Simulation summary

Formula  Symmetry  Functional  Remark  Result
orthorhombic CuFe₂S₃  -  vdW-DF-cx  in its own antiferromagnetic order  magnetic moment 0.00 μB per formula unit
CoIn₂Si₂ (cobalt indium silicide)  No. 12  DFT-r2SCAN  -  total magnetic moment per formula unit 0.00 μB
MnFe₃ intermetallic  No. 51  DFT-PBEsol  another spin order may be lower  total magnetic moment 7.06 μB/formula unit
Na₄CoO₃ (sodium cobalt oxide)  No. 9  PBE+U  -  total magnetic moment 0.00 μB per formula unit